TiNb2Mo3 (Amm2), (010) surface, 9.1 Å film by HISS+SOC → computed energy gap 0.00 eV
Y4AsP2Sb (P2/m) by hybrid DFT (HSE06) → computed energy gap 0.00 eV